Calculated properties

* KLi₂Au₂As₂ (R-3m, No. 166): r2SCAN states at the Fermi level per eV per atom of its element (Au 5d) 0.090, states at the Fermi level per eV per atom of its element (As 4s) 0.020, states at the Fermi level per eV per atom of its element (As 4p) 0.30
* TlSr₂OsO₆ (P1, No. 1): r²SCAN shifted to the HSE06 gap theoretical onset above band gap 0.10 eV, onset of direct absorption at 10 per μm 1.10 eV, direct absorption at 589 nm 34 per μm, efficiency of an ideal solar cell 0.5 μm thick by direct absorption 27.5 %
* SrPtGeSi₂ (I4mm, No. 107): r2SCAN nearest neighbours (Pt–Si) 2.42 Å, nearest neighbours (Pt–Ge) 2.55 Å, nearest neighbours (Sr–Ge) 3.25 Å
* CuGaC4N4 (P-43m): SevenNet-0 (machine-learned potential) volume 21 Å³ per atom
* La₂CuS₄ (P2₁/c, No. 14), electron transport: r²SCAN+SOC Seebeck coefficient at 900 K (doping 1e+18 per cm³) -764 μV/K, Seebeck coefficient at 900 K (doping 1e+19 per cm³) -566 μV/K, Seebeck coefficient at 900 K (doping 1e+20 per cm³) -367 μV/K, Seebeck coefficient at 900 K (doping 1e+21 per cm³) -166 μV/K
* CaLaFeVO₆ (Pc, No. 7), neutral calcium-site vacancy (v_{Ca}), Ca-rich: r²SCAN+U formation energy 6.3 eV
* Ba₈Pd₂Cu (C2/m, No. 12): r²SCAN+rVV10 plasma frequency 1.48 eV, rms Fermi velocity 2.62 ×10⁵ m/s, resistivity times mean free path 62.7 ×10⁻¹⁶ Ω m², lowest plasma frequency 1.33 eV, highest plasma frequency 1.66 eV, resistivity times mean free path along best axis 51.5 ×10⁻¹⁶ Ω m²
* P21/c NdS2(100) on I-42d MgGeAs2(001): r²SCAN+rVV10 work of separation 0.83 J/m², shortest distance across 2.51 Å, interface dipole -0.14 eV
* Rb₂PbTh₂Te₆ (C2/m, No. 12): r²SCAN+rVV10 electrons per atom (filled shells, Th 5f) 0.6, band centre from the valence band top (filled shells, Th 5f) -0.69 eV, electrons per atom (filled shells, Te 5s) 1.7, band centre from the valence band top (filled shells, Te 5s) -9.74 eV, electrons per atom (filled shells, Te 5p) 4.6, band centre from the valence band top (filled shells, Te 5p) -1.28 eV
* Zr₃NbCu₂ (P4/mmm, No. 123): r2SCAN nearest neighbours (Zr–Cu) 2.83 Å, nearest neighbours (Zr–Nb) 2.94 Å
* BaSr₂Al₆ (P6/mmm, No. 191): r2SCAN mean Bader charge (Ba) 1.19 e, mean Bader charge (Sr) 1.38 e, mean Bader charge (Al) -0.66 e
* FeCo₆Ni₂, (001) thin film, about 10 Å thick (on the ordered crystal's own axes), with Pt for the outermost Co: PBEsol mean distance to the nearest neighbour 2.424 Å, height between the outermost atoms 9.170 Å, distance from a replaced site to the nearest atom of the rest of the film 2.387 Å
* Ga4AlN2As3 (R3m): PET-MAD-S 1.6 (machine-learned potential) (remark: without LO-TO splitting) highest zone-center phonon 638 cm⁻¹
* NaH2PO2 (C2/m): r²SCAN+rVV10 shifted to the HSE06 gap refractive index at 589 nm (along b) 1.46, refractive index at 589 nm (nearly perpendicular to the ab plane) 1.49, refractive index at 589 nm (at 3° from a) 1.51
* Sr₂RhAg (P4/mmm, No. 123): r2SCAN volume 26 Å³ per atom
* Ca₂MgZn₆ (P-3m1, No. 164): r2SCAN interband ε2 (3 eV) 5.5, interband ε2 (5 eV) 3.3